First-principles data

Sc6SeS5 (C2/m), (010) surface plane, Sc2S2 termination above Sc2S2
functional: r2SCAN
work function: 2.90 eV

Sb2O2(SO4) (P21212)
functional: r2SCAN and r2SCAN+rVV10
remark: signs depend on the cell's orientation
ions' part of the Pockels coefficient (r41): -3.35 pm/V
ions' part of the Pockels coefficient (r52): -3.04 pm/V
ions' part of the Pockels coefficient (r63): -0.67 pm/V